r2SCAN (on a learned potential's structures, which DFT didn't relax again where its forces were small, with any size correction from that potential's own relaxations) run on SrCa4(PO4)3F (space group P6_3, no. 173), ion: F, by: vacancy, directions: 1 finished: diffusion barrier of fluorine vacancies along the easiest route = 0.95 eV